r²SCAN+rVV10 run on Ta2CSe2 (P-3m1) finished: unit cell volume = 86.50 Å³, number of atoms in the cell = 5
DFT-r2SCAN run on Cr3NiBi4 (P-3m1) finished: unit cell volume = 181.1 Å³, number of formula units Z = 1
GFN1-xTB (tight binding) run on Ti3C2N (Immm) finished: unit cell volume = 115.4 Å³, number of formula units Z = 2
DFT-HSE06 run on RbTlF4 (P4/mmm) finished: unit cell volume = 129.7 Å³, number of atoms in the cell = 6, volume per atom = 21.61 Å³
DFT-r2SCAN run on Pt6GaBi (P4/mmm) finished: unit cell volume (Z = 1) = 130.2 Å³
MACE-MPA-0 (machine-learned potential) run on WCu3 (P4/mmm) finished: unit cell volume = 51.76 Å³, number of formula units Z = 1
DFT-r2SCAN run on CsNa5P2 (P3m1) finished: unit cell volume (8 atoms) = 229.6 Å³
WC run on HZO (HfZrO4) (I41/a) finished: unit cell volume = 264.7 Å³, number of atoms in the cell = 24
r²SCAN+rVV10 run on Au2Se (Pn-3m) finished: unit cell volume = 166.6 Å³, number of formula units Z = 2
r²SCAN+D4 run on BiBrF8 (P2/c) finished: unit cell volume = 324.0 Å³, number of atoms in the cell = 20, volume per atom = 16.20 Å³
DFT-r2SCAN run on Ta9Ir (C2/m) finished: unit cell volume (Z = 2) = 351.3 Å³
DFT-r2SCAN run on TiWCrMn (F-43m) finished: unit cell volume = 214.2 Å³, number of atoms in the cell = 16
DFT-PBE run on In2GaAlN4 (P3m1) finished: unit cell volume = 108.6 Å³, number of formula units Z = 1, volume per atom = 13.58 Å³
SCAN run on akimotoite (MgSiO3) (R-3) finished: unit cell volume (hexagonal axes, 30 atoms) = 261.0 Å³
r²SCAN+rVV10 run on Hg24Cd7RuSe32 (P1) finished: unit cell volume = 1829 Å³, number of atoms in the cell = 64
DFT-PBEsol run on Th4Si3Te2 (P-3m1) finished: unit cell volume (Z = 1) = 236.8 Å³, volume per atom = 26.31 Å³
DFT (LDA) run on Cs3RbCl4 (Im-3m) finished: unit cell volume = 485.1 Å³, number of formula units Z = 2
OFR2 run on silver aluminum diselenide (AgAlSe2) (P42/m) finished: unit cell volume (Z = 2) = 227.3 Å³, volume per atom = 28.41 Å³
DFT-r2SCAN run on YNiHfN3 (P4/nmm) finished: unit cell volume = 140.0 Å³, number of formula units Z = 2, volume per atom = 11.67 Å³
MACE-MPA-0 (machine-learned potential) run on SrPdPt2O6 (Cmmm) finished: unit cell volume = 254.2 Å³, number of formula units Z = 2, volume per atom = 12.71 Å³
DFT-r2SCAN run on Y9C3O2NF6 (Cm) finished: unit cell volume = 619.1 Å³, number of atoms in the cell = 42
DFT-r2SCAN run on YbPtIn2 (Cmcm) finished: unit cell volume = 356.2 Å³, number of atoms in the cell = 16, volume per atom = 22.26 Å³
DFT-PBE run on rock-salt CdTe (Fm-3m) finished: unit cell volume = 233.3 Å³, number of atoms in the cell = 8
AM05 run on Ba3Sr3Sn2O2 (R-3m) finished: unit cell volume (hexagonal axes) = 878.1 Å³, number of formula units Z = 3, volume per atom = 29.27 Å³
PET-OMat-S (machine-learned potential) run on Hf3TiGe2 (Fmm2) finished: unit cell volume = 450.0 Å³, number of formula units Z = 4
DFT-r2SCAN run on Ba3Nb8H2O11 (I4/mmm) finished: unit cell volume (Z = 2) = 679.7 Å³
DFT-r2SCAN run on NpNi2Si2 (I4/mmm) finished: unit cell volume (10 atoms) = 149.3 Å³
BLYP run on GaNb4S8 (F-43m) finished: unit cell volume = 1086 Å³, number of atoms in the cell = 52
DFT-r2SCAN run on Sn4CGe3 (P3m1) finished: unit cell volume (8 atoms) = 203.3 Å³, volume per atom = 25.41 Å³
MS2 run on NbRh (P4/mmm) finished: unit cell volume (Z = 1) = 31.00 Å³, volume per atom = 15.50 Å³
r²SCAN+D3 run on Hf4Te5 (P63/mmc) finished: unit cell volume (Z = 2) = 454.5 Å³, volume per atom = 25.25 Å³
DFT-r2SCAN run on Rh2BeGe (Fm-3m) finished: unit cell volume (Z = 4) = 195.4 Å³